| Compound | Theory | Remark | Result |
|---|---|---|---|
| monoclinic MoTe2 (001) with a CuAl2 (101) overlayer | r²SCAN+rVV10 | - | separation work 0.63 J/m2; d_min (film–substrate) 2.64 Å; work function of CuAl2 minus that of MoTe2 -0.04 eV |
| Tl (0001) coating on LaAlO3 (10−14) (rhombohedral perovskite structure) | r²SCAN+rVV10 | this method failed a lab check: a work of adhesion's change between two substrates | ideal work of separation (W_sep) 0.51 J/m2; W_ad (capped at 2γ_metal) 0.51 J/m2; contact angle (CA) 85 deg |
| BeSe (110) with a MgSc2S4 (110) overlayer | r²SCAN+rVV10 | - | separation work 0.649 J/m2; d_min (film–substrate) 2.09 Å; interface dipole potential step ΔV -0.649 eV |
| P63/mmc Dy(10-11) on Cmcm YSi(001) | r²SCAN+rVV10 | - | separation work 2.03 J/m2; d_min (film–substrate) 2.79 Å; work function of Dy minus that of YSi 0.0844 eV |
| SrAg5 (10-10) with a ScB2 (10-11) overlayer | r²SCAN+rVV10 | - | separation work 1.84 J/m2; d_min (film–substrate) 2.24 Å; work function of ScB2 minus that of SrAg5 -0.319 eV |
| GaAs (100) with a ZnGeAs2 (100) overlayer, coincidence cell 2 | r²SCAN+rVV10 | - | separation work 2.08 J/m2; closest approach of atoms across the junction 2.42 Å; interfacial dipole shift -0.17 eV |
| Sr2NBr (10-14) with a NiAs (10-10) overlayer | r²SCAN+rVV10 | this method failed a lab check: work of separation | separation work 0.93 J/m2 |
| TiPtSn (110) with a LaSe (100) overlayer, coincidence cell 2 | r²SCAN+rVV10 | this method failed a lab check: work of separation | separation work 1.89 J/m2 |
| BaHBr (001) with a Bi4Ge3O12 (100) overlayer | r²SCAN+rVV10 | - | separation work 0.48 J/m2; d_min (film–substrate) 2.58 Å; interface dipole potential step ΔV 0.22 eV |
| BeO2H2 (011) with a Sr3P2O8 (0001) overlayer | r²SCAN+rVV10 | - | separation work 0.508 J/m2; d_min (film–substrate) 1.34 Å; interface dipole potential step ΔV -0.693 eV |
| Cu2CdSiTe4 (110) with a P2O5 (100) overlayer | r²SCAN+rVV10 | - | separation work 0.23 J/m2; d_min (film–substrate) 2.13 Å; interface dipole potential step ΔV -0.45 eV |
| InN (10-10) with an Ir3Si4 (100) overlayer | r²SCAN+rVV10 | this method failed a lab check: work of separation | separation work 3.56 J/m2 |
| SrSn2As2 (0001) with an InTe (111) overlayer | r²SCAN+rVV10 | - | separation work 0.763 J/m2; d_min (film–substrate) 3.20 Å; work function of InTe minus that of SrSn2As2 0.325 eV |
| NaYS2 (10-14) with an Ag (110) overlayer, coincidence cell 4 | r²SCAN+rVV10 | this method failed a lab check: work of separation | separation work 0.958 J/m2 |
| C2/m CoGe(001) on Fm-3m ErSb(100) | r²SCAN+rVV10 | - | separation work 2.02 J/m2; d_min (film–substrate) 2.39 Å; work function of CoGe minus that of ErSb 0.11 eV |
| IrGe (011) with a SrMg (100) overlayer | r²SCAN+rVV10 | - | separation work 2.82 J/m2; d_min (film–substrate) 2.57 Å; work function of SrMg minus that of IrGe -1.42 eV |
| CuAlSe2 (110) with a Pb2O3 (100) overlayer | r²SCAN+rVV10 | - | separation work 0.94 J/m2; d_min (film–substrate) 1.74 Å; interface dipole potential step ΔV -1.11 eV |
| Cu2SnTe3 (101) with a CuMnAs (100) overlayer | r²SCAN+rVV10 | - | separation work 1.27 J/m2; d_min (film–substrate) 2.46 Å; work function of CuMnAs minus that of Cu2SnTe3 -0.22 eV |
| SrN2O6 (110) with a ZnGeAs2 (110) overlayer | r²SCAN+rVV10 | - | separation work 0.220 J/m2; d_min (film–substrate) 2.33 Å; interface dipole potential step ΔV 0.379 eV |
| CrSb (10-11) with an In (110) overlayer, coincidence cell 4 | r²SCAN+rVV10 | - | separation work 1.61 J/m2; d_min (film–substrate) 2.82 Å; work function of In minus that of CrSb 0.471 eV |
| Cd (0001) coating on TaN (10−11) (ε-TaN structure) | r²SCAN+rVV10 | - | ideal work of separation (W_sep) 1.51 J/m2; W_ad (capped at 2γ_metal) 0.92 J/m2; contact angle (CA) 0 deg; equilibrium interfacial distance d_0 2.07 Å |
| P4/mmm Ca3BN3(110) on C2/c Y2SiO5(11-1) | r²SCAN+rVV10 | - | separation work 1.33 J/m2; d_min (film–substrate) 2.19 Å; interface dipole potential step ΔV 0.03 eV |
| TiSi2 (021) (Cmcm) with a PrHg (110) overlayer | r²SCAN+rVV10 | - | separation work 2.31 J/m2; d_min (film–substrate) 2.58 Å; work function of PrHg minus that of TiSi2 -1.58 eV |
| TiN (100) with a Hf2S (0001) overlayer | r²SCAN+rVV10 | - | separation work 3.25 J/m2; d_min (film–substrate) 2.22 Å; work function of Hf2S minus that of TiN 1.55 eV |
| NaI (100) with an Ag (100) overlayer | r²SCAN+rVV10 | this method failed a lab check: work of separation | separation work 0.439 J/m2 |
| Ca (110) with a LaCd (110) overlayer | r²SCAN+rVV10 | - | separation work 1.39 J/m2; d_min (film–substrate) 3.22 Å; work function of LaCd minus that of Ca 0.29 eV |
| InGaAs2 (001) [zincblende (100)] with a NiO (100) overlayer | r²SCAN+rVV10 | - | separation work 1.04 J/m2; d_min (film–substrate) 1.97 Å; interface dipole potential step ΔV -0.769 eV |
| TmAu (110) with an Ag (111) overlayer, coincidence cell 3 | r²SCAN+rVV10 | - | separation work 2.18 J/m2; d_min (film–substrate) 2.76 Å; work function of Ag minus that of TmAu 0.895 eV |
| Cu (100) with a PdTe2 (0001) overlayer, coincidence cell 3 | r²SCAN+rVV10 | - | separation work 1.76 J/m2; d_min (film–substrate) 2.46 Å; work function of PdTe2 minus that of Cu 0.204 eV |
| P63/mmc Os(0001) on Fd-3m LaRh2(111) | r²SCAN+rVV10 | - | separation work 3.39 J/m2; d_min (film–substrate) 2.67 Å; work function of Os minus that of LaRh2 2.45 eV |
| SiC (110) (F-43m) with a Ni2Si (001) overlayer | r²SCAN+rVV10 | this method failed a lab check: work of separation | separation work 3.25 J/m2 |
| ZnSb2O6 (100) with an Al (100) overlayer | r²SCAN+rVV10 | this method failed a lab check: work of separation | separation work 3.49 J/m2 |